Crystal; Space group; System; Functional; Remark; Result
tetragonal SnZnAg2S4; I-42m; +1% biaxial strain in the (001) plane; BEEF-vdW; -; "energy difference ΔE with respect to the unstrained lattice 0.726 meV per atom; mean in-plane normal stress in the tension-positive convention 0.514 GPa"
Fe3Si; Fm-3m; -1.5% uniaxial strain along [111]; DFT-PBEsol; doubtful; energy difference ΔE with respect to the unstrained lattice 3.254 meV per atom
rhombohedral Ba3Sb2O8; R-3m; -1.2% biaxial strain in the (0001) plane; PBEsol+D3; -; "energy difference ΔE with respect to the unstrained lattice 1.805 meV per atom; mean in-plane normal stress in the tension-positive convention -1.466 GPa"
fcc Au; -; +1.5% biaxial strain in the (111) plane, other dimensions held; DFT-PBEsol; doubtful; energy difference ΔE with respect to the unstrained lattice 7.573 meV per atom
monoclinic Al4N3P; Pm; +1.5% biaxial strain in the (001) plane; DFT (LDA); -; "energy difference ΔE with respect to the unstrained lattice 4.991 meV per atom; mean in-plane normal stress in the tension-positive convention 4.332 GPa"
MgZn5S3Se3; P3m1; +2.4% biaxial strain in the (0001) plane; DFT-r2SCAN; -; "energy difference ΔE with respect to the unstrained lattice 10.08 meV per atom; mean in-plane normal stress in the tension-positive convention 2.999 GPa"
monoclinic Mo3Ta4; C2/m; +1% biaxial strain in the (001) plane, other dimensions held; EAM (force field); -; "energy difference ΔE with respect to the unstrained lattice 5.017 meV per atom; mean in-plane normal stress in the tension-positive convention 4.649 GPa"
cubic Ba4O3; P-43m; +3.6% biaxial strain in the (111) plane, other dimensions held; DFT-PBEsol; -; "energy difference ΔE with respect to the unstrained lattice 18.40 meV per atom; mean in-plane normal stress in the tension-positive convention 2.489 GPa"
rhombohedral Sn3TiS8; R-3m; +2% biaxial strain in the (11-20) plane, other dimensions held; DFT-r2SCAN; -; "energy difference ΔE with respect to the unstrained lattice 5.803 meV per atom; mean in-plane normal stress in the tension-positive convention 2.093 GPa"
rhombohedral ZnBeTe2; R3m; +2.4% biaxial strain in the (0001) plane; mBEEF; -; "energy difference ΔE with respect to the unstrained lattice 11.99 meV per atom; mean in-plane normal stress in the tension-positive convention 2.273 GPa"
monoclinic Ga2Ag2S3Te; C2; +1.5% biaxial strain in the (010) plane; AM05; -; "energy difference ΔE with respect to the unstrained lattice 1.954 meV per atom; mean in-plane normal stress in the tension-positive convention 0.947 GPa"
LiNbO3-type TiMgO3; R3c; -1% biaxial strain in the (10-10) plane; rigid-ion Morse (force field); -; "energy difference ΔE with respect to the unstrained lattice 2.386 meV per atom; mean in-plane normal stress in the tension-positive convention -3.769 GPa"
half-Heusler TiPtGe; F-43m; -1.5% biaxial strain in the (110) plane; mBEEF; -; "energy difference ΔE with respect to the unstrained lattice 5.384 meV per atom; mean in-plane normal stress in the tension-positive convention -3.777 GPa"
B1 InAs; -; -3% uniaxial strain along [110]; HISS; doubtful; energy difference ΔE with respect to the unstrained lattice 5.669 meV per atom
tetragonal La2AsN; P4/mmm; +1.2% uniaxial strain along [110]; DFT-r2SCAN; -; "energy difference ΔE with respect to the unstrained lattice 1.723 meV per atom; axial stress under uniaxial loading (tensile positive) 1.875 GPa"
CdHg3STe3; Amm2; +1.6% biaxial strain in the (001) plane, other dimensions held; GAM; -; "energy difference ΔE with respect to the unstrained lattice 2.844 meV per atom; mean in-plane normal stress in the tension-positive convention 0.959 GPa"
tetragonal GaK4Br5; I4; +3% biaxial strain in the (001) plane, other dimensions held; WC; -; "energy difference ΔE with respect to the unstrained lattice 7.306 meV per atom; mean in-plane normal stress in the tension-positive convention 1.023 GPa"
zinc-blende CdTe; F-43m; +3% uniaxial strain along [001]; MS2; -; "energy difference ΔE with respect to the unstrained lattice 2.405 meV per atom; axial stress under uniaxial loading (tensile positive) 0.779 GPa"
FeCo9Pt2; P3m1; +1% biaxial strain in the (11-20) plane; EAM (force field); -; "energy difference ΔE with respect to the unstrained lattice 1.767 meV per atom; mean in-plane normal stress in the tension-positive convention 2.493 GPa"
MnRhCoSi; F-43m; -1% biaxial strain in the (001) plane; MACE-MPA-0 (machine-learned potential); -; "energy difference ΔE with respect to the unstrained lattice 1.299 meV per atom; mean in-plane normal stress in the tension-positive convention -1.617 GPa"
rhombohedral Hg3CdS4; R3m; +1.2% uniaxial strain along [11-20]; DFT-PBEsol; -; "energy difference ΔE with respect to the unstrained lattice 0.480 meV per atom; axial stress under uniaxial loading (tensile positive) 0.551 GPa"
In2GaP3; I-4m2; -2.25% biaxial strain in the (001) plane; vdW-DF2; -; "energy difference ΔE with respect to the unstrained lattice 7.152 meV per atom; mean in-plane normal stress in the tension-positive convention -1.973 GPa"
A15 SnV3; Pm-3n; -1.5% uniaxial strain along [110], other dimensions held; PET-MAD-S 1.6 (machine-learned potential); -; "energy difference ΔE with respect to the unstrained lattice 2.520 meV per atom; axial stress under uniaxial loading (tensile positive) -3.632 GPa"
monoclinic Al2InSc2N5; C2/m; +2% biaxial strain in the (001) plane; DFT-r2SCAN; -; "energy difference ΔE with respect to the unstrained lattice 10.47 meV per atom; mean in-plane normal stress in the tension-positive convention 7.657 GPa"